[r2SCAN meta-GGA] intermetallic Ta6Nb6PdPt3 in R3, no. 146: cell volume V (hexagonal axes, Z = 3) = 829.4 Å³
[r²SCAN+rVV10] F16O16P8RuTl7 in C2/m, no. 12: cell volume V = 1531 Å³, number of formula units Z = 2, volume per atom = 15.95 Å³
[r²SCAN+D3(BJ)] AsIrTe in Pca21, no. 29: cell volume V (12 atoms) = 235.8 Å³, volume per atom = 19.65 Å³
[r2SCAN meta-GGA] La2Mn2NSi2 in C2/m, no. 12: cell volume V (14 atoms) = 262.8 Å³
[r2SCAN meta-GGA] sodium zirconium phosphide Na2ZrP2 in P-3m1, no. 164: cell volume V = 106.1 Å³, number of formula units Z = 1
[r2SCAN meta-GGA] strontium titanium oxide SrTi3O7 in P21/m, no. 11: cell volume V = 301.6 Å³, number of atoms in the cell = 22, volume per atom = 13.71 Å³
[DFT (PBE)] magnesium zinc oxide Mg2Zn3O5 in C2/m, no. 12: cell volume V (20 atoms) = 199.2 Å³, volume per atom = 9.962 Å³
[DFT-LDA] rock-salt PbSe in Fm-3m: cell volume V = 225.7 Å³, number of formula units Z = 4
[r²SCAN+U] lithium nickel titanium oxide Li4Ni3Ti5O16 in P2/m, no. 10: cell volume V (Z = 1) = 287.8 Å³
[MACE-MPA-0 (machine-learned potential)] scandium oxide Sc2O3 in R-3c, no. 167: cell volume V (hexagonal axes, 30 atoms) = 358.6 Å³
[r2SCAN meta-GGA] intermetallic Ti3Ni5 in Ibam, no. 72: cell volume V = 396.5 Å³, number of atoms in the cell = 32
[rigid-ion Morse (force field)] Ge2O8SiZr in Cmm2, no. 35: cell volume V = 238.9 Å³, number of atoms in the cell = 24
[B3LYP] Ca8O24SiTi7 in P-1, no. 2: cell volume V (Z = 1) = 443.2 Å³
[r²SCAN+SOC] MoWSi2C4 in P3m1: cell volume V = 91.84 Å³, number of formula units Z = 1, volume per atom = 11.48 Å³
[r2SCAN meta-GGA] yttrium gallium nitride YGa3N4 in Cm, no. 8: cell volume V (16 atoms) = 207.8 Å³
[CHGNet 0.3.0 (machine-learned potential)] B2 RhTi in Pm-3m, no. 221: cell volume V (2 atoms) = 30.07 Å³, volume per atom = 15.04 Å³
[r2SCAN meta-GGA] RhSi in Pnma: cell volume V (8 atoms) = 109.2 Å³
[HSE06 hybrid DFT] monoclinic C2Ca-II: cell volume V (Z = 4) = 193.7 Å³
[rev-vdW-DF2] SSe7W4 in Cm, no. 8: cell volume V = 487.0 Å³, number of formula units Z = 2
[r2SCAN meta-GGA] scandium hafnium oxide Sc2HfO5 in Cmcm, no. 63: cell volume V = 428.8 Å³, number of formula units Z = 4, volume per atom = 13.40 Å³
[r²SCAN+rVV10] scandium zirconium nitride ScZr2N3 in P-3m1, no. 164: cell volume V = 70.56 Å³, number of formula units Z = 1, volume per atom = 11.76 Å³
[PET-MAD-S 1.6 (machine-learned potential)] AlB4As5 in R3m: cell volume V (hexagonal axes) = 460.0 Å³, number of atoms in the cell = 30, volume per atom = 15.33 Å³
[PET-OMat-S (machine-learned potential)] Nb5Ir in Cmmm: cell volume V (12 atoms) = 210.5 Å³, volume per atom = 17.54 Å³
[r2SCAN meta-GGA] barium scandium chromium nitride Ba2ScCrN4 in P-1, no. 2: cell volume V (Z = 10) = 1378 Å³